Calculated properties

1. Sr₃Ga₂O₆ [I4/mmm, tetragonal]: r²SCAN, under hydrostatic pressure bulk modulus under hydrostatic pressure 126 GPa